Task: estimate the DFT-PBEsol result for triclinic LuScBiTe in P1.
Answer: volume of the conventional unit cell 318.3 Å³ and number of formula units Z 3

Task: estimate the DFT (r2SCAN) result for tetragonal YScMg in P4/nmm.
Answer: volume of the conventional unit cell (6 atoms) 163.3 Å³

Task: estimate the DFT (r2SCAN) result for Li3Sr2Sn5 in Ibam.
Answer: conventional cell volume (Z = 4) 1041 Å³ and volume per atom 26.03 Å³

Task: estimate the r2SCAN+rVV10 result for orthorhombic V$_{2}$MoO$_{8}$ in Cmm2.
Answer: cell volume (22 atoms) 283.1 Å³

Q: What does PET-MAD-S 1.6+D3(BJ) (machine-learned potential) give for monoclinic P$_{4}$SeS$_{5}$ in Cm?
A: The unit cell volume is 411.3 Å³ and the number of formula units Z is 2.

Task: estimate the DFT (r2SCAN) result for Pt2Si in Fm-3m.
Answer: volume of the unit cell 184.8 Å³ and number of atoms in the cell 12

Task: estimate the r2SCAN+rVV10 result for Cu3SbSe3 in Pnma.
Answer: unit cell volume (Z = 4) 569.0 Å³

Q: What does LAK give for cubic Cr$_{3}$Ir in Pm$\bar{3}$n?
A: The unit cell volume (8 atoms) is 111.4 Å³.